First-principles data

Calculations on the M-LiTa3O8(010)/tetragonal Cs2HgO2(001) interface with r2SCAN+rVV10 with HSE06 band edges yield a hole barrier from LiTa3O8 into Cs2HgO2 of -3.77 eV and an electron barrier from Cs2HgO2 into LiTa3O8 of -2.28 eV.

With r2SCAN+rVV10 with HSE06 band edges, we obtain for the rhombohedral NiTiO3(0001)/trigonal MgBr2(0001) interface a hole barrier from NiTiO3 into MgBr2 of 1.68 eV and an electron barrier from MgBr2 into NiTiO3 of 0.386 eV.

With r2SCAN+rVV10 with HSE06 band edges, we obtain for the cubic GaAs(110)/hexagonal Si3N4(10-10) interface a hole barrier from GaAs into Si3N4 of 1.04 eV and an electron barrier from Si3N4 into GaAs of -3.45 eV.

With r2SCAN+rVV10 with HSE06 band edges, we obtain for the tetragonal LaOF(001)/cubic ScPdSb(100) interface a hole barrier from LaOF into ScPdSb of -3.96 eV and an electron barrier from ScPdSb into LaOF of 2.03 eV.

With r2SCAN+rVV10 with HSE06 band edges, we obtain for I4/mmm Cs2HgO2(001) on F-43m InAs(100) a hole barrier from Cs2HgO2 into InAs of -2.12 eV and an electron barrier from InAs into Cs2HgO2 of 0.993 eV.

With r2SCAN+rVV10 with HSE06 band edges, we obtain for the hexagonal CaAgP(0001)/cubic BAs(111)B interface a hole barrier from CaAgP into BAs of 0.20 eV and an electron barrier from BAs into CaAgP of -1.41 eV.

With r2SCAN+rVV10 with HSE06 band edges, we obtain for the tetragonal PbTiO3(100)/hexagonal MoSe2(0001) interface a hole barrier from PbTiO3 into MoSe2 of -0.61 eV and an electron barrier from MoSe2 into PbTiO3 of 0.85 eV.

With r2SCAN+rVV10 with HSE06 band edges, we obtain for the tetragonal MnF2(100)/cubic CsAu(110) interface a hole barrier from MnF2 into CsAu of -2.08 eV and an electron barrier from CsAu into MnF2 of 1.66 eV.